r2SCAN+U gives LiMn2O4 [P213] (element: Li) a computed bandgap after full lithium extraction of 0.23 eV.